{"formula": "InP/In0.4375Al0.4375Ga0.125As on InP(001)", "xc": "HSE06 with spin–orbit coupling", "conduction band offset (second layer relative to the first layer) [eV]": 0.147, "valence band offset (first layer relative to the second layer) [eV]": -0.238, "theoretical band gap of the first layer [eV]": 1.384, "theoretical band gap of the second layer [eV]": 1.293}
{"formula": "InGaAs (In fraction 0.4375)/AlP, coherently strained to (110)-oriented GaAs", "xc": "HSE06 with spin–orbit coupling", "conduction band offset (second layer relative to the first layer) [eV]": 0.118, "valence band offset (first layer relative to the second layer) [eV]": 1.13, "theoretical band gap of the first layer [eV]": 0.804, "theoretical band gap of the second layer [eV]": 2.05}
{"formula": "GaAsP (P fraction 0.1875)/GaAsP (P fraction 0.0625), coherently strained to (001)-oriented GaAs", "xc": "HSE06 with spin–orbit coupling", "conduction band offset (second layer relative to the first layer) [eV]": -0.067, "valence band offset (first layer relative to the second layer) [eV]": -0.038, "theoretical band gap of the first layer [eV]": 1.459, "theoretical band gap of the second layer [eV]": 1.354}
{"formula": "β-Ga2O3/β-(In0.125Ga0.875)2O3, coherently strained to (001)-oriented β-(In0.125Ga0.875)2O3", "xc": "a dielectric-dependent hybrid with spin–orbit coupling", "conduction band offset (second layer relative to the first layer) [eV]": -0.106, "theoretical band gap of the first layer [eV]": 4.80, "theoretical band gap of the second layer [eV]": 4.74}
{"formula": "CaZr0.25Hf0.75O3/YScO3 on CaZr0.25Hf0.75O3(001)", "xc": "a dielectric-dependent hybrid with spin–orbit coupling", "remark": "this method failed a lab check: barrier for electrons", "conduction band offset (second layer relative to the first layer) [eV]": 0.590}
{"formula": "Cd₀.₂₅Mg₀.₇₅S₀.₈₁₂₅Se₀.₁₈₇₅/AlAs, coherently strained to (110)-oriented Ge", "xc": "HSE06 with spin–orbit coupling", "remark": "this method failed a lab check: barrier for electrons", "conduction band offset (second layer relative to the first layer) [eV]": 0.156}
{"formula": "In₀.₀₆₂₅Al₀.₉₃₇₅As₀.₃₁₂₅P₀.₆₈₇₅/GaAs, coherently strained to (001)-oriented GaAs", "xc": "HSE06 with spin–orbit coupling", "conduction band offset (second layer relative to the first layer) [eV]": 0.165, "valence band offset (first layer relative to the second layer) [eV]": -0.776, "theoretical band gap of the first layer [eV]": 1.915, "theoretical band gap of the second layer [eV]": 1.304}
{"formula": "PbZr₀.₅Hf₀.₅O₃/Ca₀.₅Pb₀.₅ZrO₃, coherently strained to (001)-oriented PrScO₃", "xc": "a dielectric-dependent hybrid with spin–orbit coupling", "remark": "this method failed a lab check: barrier for electrons", "conduction band offset (second layer relative to the first layer) [eV]": 1.69}
{"formula": "AlAsP (P fraction 0.125)/AlAsP (P fraction 0.3125), coherently strained to (110)-oriented GaAs", "xc": "HSE06 with spin–orbit coupling", "conduction band offset (second layer relative to the first layer) [eV]": -0.061, "valence band offset (first layer relative to the second layer) [eV]": 0.057, "theoretical band gap of the first layer [eV]": 1.987, "theoretical band gap of the second layer [eV]": 1.983}
{"formula": "InGaAs (In fraction 0.125)/AlGaAs (Al fraction 0.9375), coherently strained to (001)-oriented GaAs", "xc": "HSE06 with spin–orbit coupling", "conduction band offset (second layer relative to the first layer) [eV]": 0.284, "valence band offset (first layer relative to the second layer) [eV]": 0.595, "theoretical band gap of the first layer [eV]": 1.09, "theoretical band gap of the second layer [eV]": 1.97}
{"formula": "SiGe (Ge fraction 0.75)/SiGe (Ge fraction 0.5), coherently strained to (001)-oriented Si₀.₂₅Ge₀.₇₅", "xc": "HSE06 with spin–orbit coupling", "conduction band offset (second layer relative to the first layer) [eV]": -0.258, "valence band offset (first layer relative to the second layer) [eV]": 0.159, "theoretical band gap of the first layer [eV]": 0.925, "theoretical band gap of the second layer [eV]": 0.826}
{"formula": "GaAs/AlGaAs (Al fraction 0.4375), coherently strained to (110)-oriented GaAs", "xc": "HSE06 with spin–orbit coupling", "conduction band offset (second layer relative to the first layer) [eV]": 0.368, "valence band offset (first layer relative to the second layer) [eV]": 0.248, "theoretical band gap of the first layer [eV]": 1.30, "theoretical band gap of the second layer [eV]": 1.92}
{"formula": "Si₀.₅₉₃₇₅Ge₀.₃₇₅Sn₀.₀₃₁₂₅/Si, coherently strained to (001)-oriented Si", "xc": "HSE06 with spin–orbit coupling", "conduction band offset (second layer relative to the first layer) [eV]": -0.121, "valence band offset (first layer relative to the second layer) [eV]": 0.516, "theoretical band gap of the first layer [eV]": 0.727, "theoretical band gap of the second layer [eV]": 1.12}
{"formula": "Ge/Si0.15625Ge0.78125Sn0.0625 on Ge(001)", "xc": "HSE06 with spin–orbit coupling", "conduction band offset (second layer relative to the first layer) [eV]": 0.035, "valence band offset (first layer relative to the second layer) [eV]": 0.025, "theoretical band gap of the first layer [eV]": 0.716, "theoretical band gap of the second layer [eV]": 0.776}
{"formula": "GaAs0.25P0.75/In0.0625Al0.9375P on AlP0.75Sb0.25(001)", "xc": "HSE06 with spin–orbit coupling", "conduction band offset (second layer relative to the first layer) [eV]": -0.408, "valence band offset (first layer relative to the second layer) [eV]": 0.668, "theoretical band gap of the first layer [eV]": 1.68, "theoretical band gap of the second layer [eV]": 1.94}
{"formula": "Hg₀.₀₆₂₅Mg₀.₉₃₇₅Se₀.₆₂₅Te₀.₃₇₅/Al₀.₆₂₅Ga₀.₃₇₅P₀.₀₆₂₅Sb₀.₉₃₇₅, coherently strained to (110)-oriented GaSb", "xc": "HSE06 with spin–orbit coupling", "remark": "this method failed a lab check: barrier for electrons", "conduction band offset (second layer relative to the first layer) [eV]": 0.215}